First-principles data

According to r²SCAN + spin-orbit coupling, InS (R-3m, No. 166) has a undoped Seebeck coefficient (a, 600 K) of -864 μV/K, a undoped Seebeck coefficient (a, 900 K) of -578 μV/K and a undoped Seebeck coefficient (c, 900 K) of 24 μV/K.

According to HSE06 + spin-orbit coupling, Sb$_{2}$TeS$_{2}$ (R3m, No. 160) has a undoped Seebeck coefficient (900 K) of 59 μV/K.

At the r²SCAN + spin-orbit coupling level, Cd$_{2}$OS (Cm, No. 8) (remark: The undoped crystal's own electrons and holes change the coefficient by 10 μV/K or more up to 10¹⁸ per cm³ at 600 K and up to 10¹⁹ at 900 K, and the second set's often at heavier doping and lower temperature too. Those values, of which some even have their sign reversed, hang on the gap, and on giving electrons and holes the same relaxation time. r2SCAN usually makes a gap too narrow. HSE06 gives these bands a gap of 1.19 eV) shows a undoped Seebeck coefficient (third, 300 K) of -924 μV/K, a undoped Seebeck coefficient (third, 600 K) of -473 μV/K and a undoped Seebeck coefficient (third, 900 K) of -325 μV/K.

According to r²SCAN + spin-orbit coupling, SrYAgTe2S (Cmcm) (remark: The undoped crystal's own electrons and holes change the coefficient by 10 μV/K or more up to 10¹⁸ per cm³ at 900 K, and the second set's often at heavier doping and lower temperature too. Those values hang on the gap, and on giving electrons and holes the same relaxation time. r2SCAN usually makes a gap too narrow. HSE06 gives these bands a gap of 1.39 eV) has a undoped Seebeck coefficient (a, 900 K) of -37 μV/K, a undoped Seebeck coefficient (b, 600 K) of 208 μV/K, a undoped Seebeck coefficient (b, 900 K) of 185 μV/K, a undoped Seebeck coefficient (c, 600 K) of -541 μV/K and a undoped Seebeck coefficient (c, 900 K) of -445 μV/K.

According to r²SCAN + spin-orbit coupling, rocksalt ErAs (remark: The undoped crystal's own electrons and holes change the coefficient by 10 μV/K or more up to 10²⁰ per cm³ at 300 K, up to 10²¹ at 600 K and up to 10²¹ at 900 K, and the second set's often at heavier doping and lower temperature too. Those values, of which some even have their sign reversed, hang on the overlap, and on giving electrons and holes the same relaxation time. r2SCAN can close a real gap. In the DFT code and without spin-orbit coupling, HSE06 gives these bands no gap) has a undoped Seebeck coefficient (300 K) of -7 μV/K, a undoped Seebeck coefficient (600 K) of -14 μV/K and a undoped Seebeck coefficient (900 K) of -19 μV/K.

According to r²SCAN + spin-orbit coupling, AgGe$_{2}$As$_{3}$ (Cc, No. 9) (remark: The undoped crystal's own electrons and holes change the coefficient by 10 μV/K or more up to 10²⁰ per cm³ at 300 K, up to 10²⁰ at 600 K and up to 10²¹ at 900 K, and the second set's often at heavier doping and lower temperature too. Those values, of which some even have their sign reversed, hang on the overlap, and on giving electrons and holes the same relaxation time. r2SCAN can close a real gap. HSE06 gives these bands no gap) has a undoped Seebeck coefficient (best conducting, 300 K) of 30 μV/K, a undoped Seebeck coefficient (best conducting, 600 K) of 22 μV/K, a undoped Seebeck coefficient (best conducting, 900 K) of -6 μV/K, a undoped Seebeck coefficient (second, 300 K) of -2 μV/K, a undoped Seebeck coefficient (second, 600 K) of -9 μV/K and a undoped Seebeck coefficient (second, 900 K) of -18 μV/K.

According to HSE06 + spin-orbit coupling, alpha-Zr$_{2}$N$_{2}$S has a undoped Seebeck coefficient (a, 900 K) of -326 μV/K and a undoped Seebeck coefficient (c, 900 K) of 278 μV/K.

At the r²SCAN + spin-orbit coupling level, β-CdP2 (P43212) shows a undoped Seebeck coefficient (900 K) of -266 μV/K.

According to HSE06 + spin-orbit coupling, ordered In$_{0.5}$Ga$_{0.5}$Sb (I-42d, No. 122) has a undoped Seebeck coefficient (300 K) of -522 μV/K, a undoped Seebeck coefficient (600 K) of -256 μV/K and a undoped Seebeck coefficient (900 K) of -194 μV/K.

According to r²SCAN + spin-orbit coupling, In$_{2}$GeTe$_{4}$ (I-4, No. 82) (remark: The undoped crystal's own electrons and holes change the coefficient by 10 μV/K or more up to 10¹⁸ per cm³ at 600 K and up to 10¹⁹ at 900 K, and the second set's often at heavier doping and lower temperature too. Those values, of which some even have their sign reversed, hang on the gap, and on giving electrons and holes the same relaxation time. r2SCAN usually makes a gap too narrow. HSE06 gives these bands a gap of 0.99 eV) has a undoped Seebeck coefficient (a, 600 K) of -118 μV/K, a undoped Seebeck coefficient (a, 900 K) of -61 μV/K, a undoped Seebeck coefficient (c, 600 K) of -250 μV/K and a undoped Seebeck coefficient (c, 900 K) of -190 μV/K.

At the r²SCAN + spin-orbit coupling level, CaCd$_{2}$P$_{2}$ (P-3m1, No. 164) shows a undoped Seebeck coefficient (a, 900 K) of -417 μV/K and a undoped Seebeck coefficient (c, 900 K) of 373 μV/K.

At the HSE06 + spin-orbit coupling level, Hg$_{2}$CdTeSe$_{2}$ (Cmc2$_{1}$, No. 36) shows a undoped Seebeck coefficient (300 K) of -433 μV/K, a undoped Seebeck coefficient (600 K) of -218 μV/K and a undoped Seebeck coefficient (900 K) of -157 μV/K.

At the r²SCAN + spin-orbit coupling level, Hg2ZnSe3 (Cc) (remark: The undoped crystal's own electrons and holes change the coefficient by 10 μV/K or more up to 10¹⁹ per cm³ at 300 K, up to 10²⁰ at 600 K and up to 10²⁰ at 900 K, and the second set's often at heavier doping and lower temperature too. Those values, of which some even have their sign reversed, hang on the gap, and on giving electrons and holes the same relaxation time. r2SCAN usually makes a gap too narrow. HSE06 gives these bands a gap of 0.47 eV) shows a undoped Seebeck coefficient (300 K) of -73 μV/K, a undoped Seebeck coefficient (600 K) of -75 μV/K and a undoped Seebeck coefficient (900 K) of -71 μV/K.

At the HSE06 level, TlSmSe$_{2}$ (R-3m, No. 166) shows a undoped Seebeck coefficient (900 K) of 359 μV/K.

According to r²SCAN + spin-orbit coupling, LaTiO2N (I212121) has a undoped Seebeck coefficient (900 K) of -154 μV/K.

According to r²SCAN + spin-orbit coupling, BaAg$_{2}$SnSe$_{2}$S$_{2}$ (C2, No. 5) (remark: The undoped crystal's own electrons and holes change the coefficient by 10 μV/K or more up to 10¹⁸ per cm³ at 900 K, and the second set's often at heavier doping and lower temperature too. Those values hang on the gap, and on giving electrons and holes the same relaxation time. r2SCAN usually makes a gap too narrow. HSE06 gives these bands a gap of 1.10 eV) has a undoped Seebeck coefficient (third, 300 K) of -261 μV/K, a undoped Seebeck coefficient (third, 600 K) of -142 μV/K and a undoped Seebeck coefficient (third, 900 K) of -85 μV/K.

At the HSE06 + spin-orbit coupling level, Ba$_{2}$Ca$_{2}$BiSbO (I4mm, No. 107) shows a undoped Seebeck coefficient (600 K) of -4 μV/K and a undoped Seebeck coefficient (900 K) of -7 μV/K.

At the r²SCAN + spin-orbit coupling level, α-B (R-3m) shows a undoped Seebeck coefficient (a, 900 K) of 501 μV/K and a undoped Seebeck coefficient (c, 900 K) of -362 μV/K.

According to HSE06 + spin-orbit coupling, SrYCuTeS$_{2}$ (Cmcm, No. 63) has a undoped Seebeck coefficient (a, 900 K) of 214 μV/K and a undoped Seebeck coefficient (b, 900 K) of -950 μV/K.

According to r²SCAN + spin-orbit coupling, DyRh3Si2 (P6/mmm) (remark: The undoped crystal's own electrons and holes change the coefficient by 10 μV/K or more up to 10²¹ per cm³ at 300 K, up to 10²¹ at 600 K and up to 10²¹ at 900 K, and the second set's often at heavier doping and lower temperature too. Those values, of which some even have their sign reversed, hang on the overlap, and on giving electrons and holes the same relaxation time) has a undoped Seebeck coefficient (a, 300 K) of -5 μV/K, a undoped Seebeck coefficient (a, 600 K) of -11 μV/K, a undoped Seebeck coefficient (a, 900 K) of -18 μV/K, a undoped Seebeck coefficient (c, 300 K) of -2 μV/K, a undoped Seebeck coefficient (c, 600 K) of -3 μV/K and a undoped Seebeck coefficient (c, 900 K) of -3 μV/K.

At the HSE06 + spin-orbit coupling level, monoclinic BaBiO$_{3}$ (C2/m, No. 12) shows a undoped Seebeck coefficient (best conducting, 600 K) of -192 μV/K, a undoped Seebeck coefficient (best conducting, 900 K) of -132 μV/K, a undoped Seebeck coefficient (second, 600 K) of -10 μV/K, a undoped Seebeck coefficient (second, 900 K) of -29 μV/K, a undoped Seebeck coefficient (third, 600 K) of -330 μV/K and a undoped Seebeck coefficient (third, 900 K) of -204 μV/K.

At the r²SCAN + spin-orbit coupling level, ordered Mg$_{0.5}$Hg$_{0.5}$Se$_{0.5}$S$_{0.5}$ (R3m, No. 160) (remark: The undoped crystal's own electrons and holes change the coefficient by 10 μV/K or more up to 10¹⁸ per cm³ at 900 K, and the second set's often at heavier doping and lower temperature too. Those values hang on the gap, and on giving electrons and holes the same relaxation time. r2SCAN usually makes a gap too narrow. HSE06 gives these bands a gap of 1.12 eV) shows a undoped Seebeck coefficient (a, 600 K) of -377 μV/K, a undoped Seebeck coefficient (a, 900 K) of -252 μV/K, a undoped Seebeck coefficient (c, 600 K) of -634 μV/K and a undoped Seebeck coefficient (c, 900 K) of -446 μV/K.

At the HSE06 + spin-orbit coupling level, ThGa$_{2}$ (I4$_{1}$/amd, No. 141) shows a undoped Seebeck coefficient (a, 300 K) of -6 μV/K, a undoped Seebeck coefficient (a, 600 K) of -11 μV/K, a undoped Seebeck coefficient (a, 900 K) of -4 μV/K, a undoped Seebeck coefficient (c, 300 K) of 17 μV/K, a undoped Seebeck coefficient (c, 600 K) of 17 μV/K and a undoped Seebeck coefficient (c, 900 K) of 21 μV/K.

At the r²SCAN + spin-orbit coupling level, BiSe$_{2}$ (C2/m, No. 12) (remark: The undoped crystal's own electrons and holes change the coefficient by 10 μV/K or more up to 10¹⁹ per cm³ at 600 K and up to 10²⁰ at 900 K, and the second set's often at heavier doping and lower temperature too. Those values, of which some even have their sign reversed, hang on the gap, and on giving electrons and holes the same relaxation time. r2SCAN usually makes a gap too narrow. HSE06 gives these bands a gap of 0.45 eV) shows a undoped Seebeck coefficient (best conducting, 300 K) of -152 μV/K, a undoped Seebeck coefficient (best conducting, 600 K) of -33 μV/K, a undoped Seebeck coefficient (best conducting, 900 K) of 19 μV/K, a undoped Seebeck coefficient (second, 300 K) of -312 μV/K, a undoped Seebeck coefficient (second, 600 K) of -164 μV/K and a undoped Seebeck coefficient (second, 900 K) of -143 μV/K.

According to r²SCAN + spin-orbit coupling, PdSnS (Pca21) (remark: The undoped crystal's own electrons and holes change the coefficient by 10 μV/K or more up to 10¹⁹ per cm³ at 300 K, up to 10²⁰ at 600 K and up to 10²⁰ at 900 K, and the second set's often at heavier doping and lower temperature too. Those values, of which some even have their sign reversed, hang on the gap, and on giving electrons and holes the same relaxation time. r2SCAN usually makes a gap too narrow. HSE06 gives these bands a gap of 0.33 eV) has a undoped Seebeck coefficient (300 K) of -156 μV/K, a undoped Seebeck coefficient (600 K) of -82 μV/K and a undoped Seebeck coefficient (900 K) of -64 μV/K.

At the HSE06 + spin-orbit coupling level, AgCdInS3 (Cm) shows a undoped Seebeck coefficient (900 K) of -438 μV/K.

At the HSE06 + spin-orbit coupling level, SnAs4Se7 (P-3m1) shows a undoped Seebeck coefficient (300 K) of -280 μV/K, a undoped Seebeck coefficient (600 K) of -157 μV/K and a undoped Seebeck coefficient (900 K) of -117 μV/K.

At the HSE06 + spin-orbit coupling level, CuGeSiP$_{3}$ (Cm, No. 8) shows a undoped Seebeck coefficient (300 K) of -135 μV/K, a undoped Seebeck coefficient (600 K) of -62 μV/K and a undoped Seebeck coefficient (900 K) of -53 μV/K.

According to HSE06 + spin-orbit coupling, TlAgS (Pnma, No. 62) has a undoped Seebeck coefficient (600 K) of -220 μV/K and a undoped Seebeck coefficient (900 K) of -144 μV/K.

At the r²SCAN + spin-orbit coupling level, ZrCuSiAs (P4/nmm, No. 129) (remark: The undoped crystal's own electrons and holes change the coefficient by 10 μV/K or more up to 10²¹ per cm³ at 300 K, up to 10²¹ at 600 K and up to 10²¹ at 900 K, and the second set's often at heavier doping and lower temperature too. Those values, of which some even have their sign reversed, hang on the overlap, and on giving electrons and holes the same relaxation time. r2SCAN can close a real gap. HSE06 gives these bands no gap) shows a undoped Seebeck coefficient (a, 600 K) of -16 μV/K, a undoped Seebeck coefficient (a, 900 K) of -20 μV/K and a undoped Seebeck coefficient (c, 300 K) of -1 μV/K.

According to HSE06 + spin-orbit coupling, costibite CoSbS has a undoped Seebeck coefficient (a, 300 K) of 601 μV/K, a undoped Seebeck coefficient (a, 600 K) of 362 μV/K, a undoped Seebeck coefficient (a, 900 K) of 268 μV/K, a undoped Seebeck coefficient (b, 300 K) of 48 μV/K, a undoped Seebeck coefficient (b, 600 K) of -30 μV/K and a undoped Seebeck coefficient (b, 900 K) of -92 μV/K.

At the r²SCAN + spin-orbit coupling level, open-framework Si (Si24) (Cmcm) (remark: The undoped crystal's own electrons and holes change the coefficient by 10 μV/K or more up to 10¹⁹ per cm³ at 900 K, and the second set's often at heavier doping and lower temperature too. Those values hang on the gap, and on giving electrons and holes the same relaxation time. r2SCAN usually makes a gap too narrow. HSE06 gives these bands a gap of 1.03 eV) shows a undoped Seebeck coefficient (a, 600 K) of -100 μV/K, a undoped Seebeck coefficient (a, 900 K) of -88 μV/K, a undoped Seebeck coefficient (b, 600 K) of 201 μV/K and a undoped Seebeck coefficient (b, 900 K) of 117 μV/K.